Calculated properties

According to DFT-r2SCAN, SrLa8Co2 (C2/m) has a field gradient Vzz (Sr) of 6.93 ×10²¹ V/m², a field gradient's asymmetry (Sr) of 0.09, a quadrupole coupling size (Sr) of 51.1 MHz, a highest NQR line (Sr) of 8.51 MHz, a field gradient Vzz (Co) of 10.4 ×10²¹ V/m² and a field gradient's asymmetry (Co) of 0.01.
At the r²SCAN+rVV10 with HSE06 band edges level, an InGaSb2(112) [P-4m2] [zincblende (110)]/Sr2In2O5(100) [Ima2] heterostructure shows a valence offset (film less substrate) of 0.92 eV and a conduction offset (film less substrate) of -1.27 eV.
According to DFT-r2SCAN, Cs2PtF4Cl2 (I4/mmm) has a volume of 22.8 Å³/atom.
According to r²SCAN+U, langasite-type Sr3Fe3TaSi2O14 has a shear modulus of 37 GPa and a Young's modulus of 100 GPa.
According to DFT-r2SCAN, ZnIn2SnP4 (I-42m) (temperature: 300 K) has a cubic forces at classical thermal displacements percent of harmonic of 17, a four phonon percent of heat carrying phonons scattering of 20 and a tunnelling percent of conductivity of 0.00.
According to DFT (LDA), CsKS (P42/mmc) has a formation energy of -1.14 eV/atom.
At the DFT (LDA) level, Cd3Zn2Se2Te3 (Imm2) (+2% biaxial (010) strain at constant perpendicular cell length) shows an energy relative to the unstrained cell of 8.267 meV/atom and a mean in-plane stress, positive in tension of 2.220 GPa.
At the PET-OMat-S (machine-learned potential) level, Zr2InGa (P4/mmm) shows a bulk modulus of 96 GPa.